InAuPdSn (#156) by GGA-PBE → unit cell volume (4 atoms) 88.78 Å³, volume per atom 22.20 Å³
Hf₂Zr₃In (#123) by MS-B86bl → unit cell volume 135.2 Å³, number of formula units Z 1
MgCu₂Zn₂O₅ (#160) by GGA-PBE → unit cell volume (hexagonal axes) 362.5 Å³, number of atoms in the cell 30
C40 NbSi2 (P6222) by GGA-PBEsol → unit cell volume 129.4 Å³, number of atoms in the cell 9
CuSb₂ (#58) by GGA-PBEsol → unit cell volume 134.7 Å³, number of formula units Z 2
InGaSTe (#6) by LDA → unit cell volume 202.2 Å³, number of atoms in the cell 8
BaYPt₄ (#216) by r2SCAN-L → unit cell volume 486.8 Å³, number of atoms in the cell 24, volume per atom 20.28 Å³
BAlNSb (#25) by GGA-PBE → unit cell volume (Z = 1) 59.42 Å³, volume per atom 14.85 Å³
RbPtBi (C2/m) by r2SCAN+rVV10 → unit cell volume 378.5 Å³, number of atoms in the cell 12, volume per atom 31.54 Å³
niobium phosphide (#187) by r²SCAN → unit cell volume (2 atoms) 31.96 Å³
Ge5Si (Pbam) by r²SCAN → unit cell volume 550.1 Å³, number of formula units Z 4
CsSnBr3 (I4/mcm) by SCAN+rVV10 → unit cell volume (20 atoms) 763.0 Å³
HfZrInAl (P4mm) by TM → unit cell volume 79.49 Å³, number of atoms in the cell 4, volume per atom 19.87 Å³
BiMoO₄F (#12) by r²SCAN → unit cell volume (28 atoms) 495.0 Å³
Pb5SeTe4 (R3m) by GGA-PBEsol → unit cell volume (hexagonal axes) 1260 Å³, number of formula units Z 3
ditantalum silicide (#140) by GGA-PBE → unit cell volume (12 atoms) 195.3 Å³
AgIn₃Sb₂Te₂ (#115) by r²SCAN → unit cell volume 277.5 Å³, number of formula units Z 1
Pt₂NiGe₄ (#166) by MACE-MPA-0 (machine-learned potential) → unit cell volume (hexagonal axes) 355.8 Å³, number of atoms in the cell 21
Zr₃Pd₄Bi₄ (#8) by GGA-PBE → unit cell volume (Z = 2) 546.3 Å³, volume per atom 24.83 Å³
ordered Si₀.₃₇₅Ge₀.₆₂₅ (#215) by PET-MAD-S 1.6 (machine-learned potential) → unit cell volume (8 atoms) 174.1 Å³
scandium aluminate (#74) by SevenNet-0 (machine-learned potential) → unit cell volume (Z = 4) 195.8 Å³
K₂LaTlI₆ (#146) by GGA-PBEsol → unit cell volume (hexagonal axes) 1419 Å³, number of formula units Z 3
Ag2O (Imma) by GGA-PBEsol → unit cell volume 190.3 Å³, number of formula units Z 4
NaOH·3H₂O (#8) by r2SCAN+rVV10 → unit cell volume 193.2 Å³, number of atoms in the cell 24